Calculated properties

DFT (PBEsol) run on Nb5Mo4 (P-3m1) finished: volume of the unit cell = 147.7 Å³, number of atoms in the cell = 9
MACE-MPA-0 (machine-learned potential) run on MnSrCs2I2Br4 (I4/mmm) finished: volume of the unit cell = 814.2 Å³, number of atoms in the cell = 20, volume per atom = 40.71 Å³
r2SCAN+rVV10 run on NbCsTe2 (P63/mmc) finished: unit-cell volume = 244.0 Å³, number of formula units Z = 2
SevenNet-l3i5 (machine-learned potential) run on MgHg3Se4 (Fmm2) finished: cell volume = 961.7 Å³, number of formula units Z = 4
r2SCAN+D3(BJ)-ATM run on CdK2SiO4 (I-4) finished: cell volume V = 248.4 Å³, number of atoms in the cell = 16
MACE-MPA-0 (machine-learned potential) run on Cu2O (P42/mnm) finished: unit cell volume = 68.93 Å³, number of atoms in the cell = 6
r2SCAN+rVV10 run on Mn4BeSe5 (I-4) finished: unit cell volume (20 atoms) = 457.0 Å³
r2SCAN+rVV10 run on HfHgO3 (R-3c) finished: cell volume V (hexagonal axes) = 387.6 Å³, number of atoms in the cell = 30
DFT (r2SCAN) run on KAu (Cmcm) finished: unit cell volume = 257.8 Å³, number of atoms in the cell = 8
MACE-MPA-0 (machine-learned potential) run on TaBaSbO6 (P312) finished: unit cell volume = 148.4 Å³, number of atoms in the cell = 9
DFT (r2SCAN) run on Na2CaSnS4 (I-42m) finished: cell volume = 359.0 Å³, number of formula units Z = 2, volume per atom = 22.44 Å³
DFT (PBEsol) run on VLiNO (Pmmn) finished: cell volume (8 atoms) = 65.88 Å³
r2SCAN+rVV10 run on Ga5Y3 (Pnma) finished: unit cell volume = 666.6 Å³, number of formula units Z = 4
r2SCAN+rVV10 run on Tl8Ca2N (P-3m1) finished: unit-cell volume (Z = 1) = 290.9 Å³
r2SCAN+rVV10 run on Ta7Se4S9 (R3) finished: cell volume V (hexagonal axes, 120 atoms) = 2323 Å³
DFT (r2SCAN) run on Rh2AcGe (Cmcm) finished: unit cell volume (16 atoms) = 329.0 Å³, volume per atom = 20.56 Å³